Calculated properties

Te8S in C2
functional: HSE06
computed smallest direct gap: 0.86 eV

TiAsTe in Immm
functional: r2SCAN
C44: 70.8 GPa
C55: 93.6 GPa
C66: 60.7 GPa

TaPtSe5 in Cmcm
functional: PET-OMat-S (machine-learned potential)
remark: doubtful: it includes the strain energy of another functional's geometry
E_f: -0.52 eV atom⁻¹

HfNb2C3 in Immm
functional: r2SCAN
modulus of elasticity in shear: 211 GPa
E: 510 GPa